According to r²SCAN with HSE06 band edges, Si on Ga's site in CuGa2AsS2 [I-4m2] has a transition level above valence band (+1/0) of 1.09 eV and a transition level below conduction band (+1/0) of 0.08 eV.
According to r²SCAN, orthorhombic BaZnO2 (barium zincate) [Cmcm, No. 63] (at 15 GPa) has a lattice constant a of 3.362 Å, a lattice constant b of 11.63 Å, a lattice constant c of 5.658 Å, a density of 7.043 g/cm³, a mean distance to the nearest neighbour of 2.108 Å and a shortest distance from Ba to its first shell of neighbours of 2.646 Å.
According to r²SCAN with spin–orbit coupling, free holes in ε-indium monoselenide [P-6m2, No. 187] (remark: The undoped crystal's own electrons and holes change the coefficient by 10 μV/K or more up to 10¹⁸ per cm³ at 900 K, and the second set's often at heavier doping and lower temperature too. Those values hang on the gap, and on giving electrons and holes the same relaxation time. r2SCAN usually makes a gap too narrow. HSE06 gives these bands a gap of 1.13 eV) has a highest power factor over relaxation time (300 K) of 5.5 ×10¹⁰ W/(m K² s).
At the r²SCAN+rVV10 level, Pb2AtBr3 [P3m1] shows a nearest neighbours (Pb–Br) of 3.04 Å and a nearest neighbours (Pb–At) of 3.30 Å.